Computed values

Within PBE, rhombohedral B6HoMn12 (R-3m, No. 166) is found to have a cell volume V (hexagonal axes) of 586.0 Å³ and a number of atoms in the cell of 57.

BiTa2S7 (P21/m) was studied in r²SCAN+rVV10, where its cell volume (20 atoms) equals 436.2 Å³.

Within r2SCAN, tetragonal Ge4La4PbSn (P4/m, No. 83) is found to have a unit-cell volume (10 atoms) of 269.3 Å³.

orthorhombic CHf2NZr2 (Cmmm, No. 65) was studied in r2SCAN, where its conventional cell volume equals 194.6 Å³ and its number of atoms in the cell equals 12.

monoclinic As2S3 (P21/c, No. 14) was studied in PBE+D3(BJ), where its unit-cell volume equals 436.0 Å³ and its number of formula units Z equals 4.

Within r2SCAN, trigonal BeF8K6MoO3 (P3m1, No. 156) is found to have a unit-cell volume (Z = 1) of 319.6 Å³.

Within HSE06, SmTaO4 (C2/c) is found to have a volume of the conventional unit cell (Z = 4) of 308.2 Å³.

orthorhombic CuNiW2 (Pmm2, No. 25) was studied in HSE06, where its conventional cell volume equals 53.57 Å³, its number of atoms in the cell equals 4 and its volume per atom equals 13.39 Å³.

monoclinic In3La3Pd2 (C2/m, No. 12) was studied in r2SCAN, where its conventional cell volume (Z = 2) equals 426.7 Å³.

Within SevenNet-0 (machine-learned potential), orthorhombic In2SSe (Pmn21, No. 31) is found to have a volume of the conventional unit cell of 215.3 Å³ and a number of formula units Z of 2.

Within r2SCAN, monoclinic As3NaO12Th2 (Cc, No. 9) is found to have a unit cell volume (72 atoms) of 1035 Å³.

Within PBEsol, orthorhombic Co2FeSn3 (Cmmm, No. 65) is found to have a cell volume V of 199.4 Å³ and a number of atoms in the cell of 12.

orthorhombic CO6Si2 (C222, No. 21) was studied in r2SCAN, where its volume of the conventional unit cell (18 atoms) equals 207.6 Å³.

monoclinic AlAs4Ga7Sb4 (Pm, No. 6) was studied in PBEsol, where its volume of the unit cell equals 410.3 Å³ and its number of formula units Z equals 1.

Zn4S3Se (Pm) was studied in Stillinger-Weber (force field), where its unit-cell volume equals 165.9 Å³ and its number of formula units Z equals 1.

Within GFN1-xTB (tight binding), CuAg3Br4 (P-43m) is found to have a unit-cell volume of 237.1 Å³ and a number of formula units Z of 1.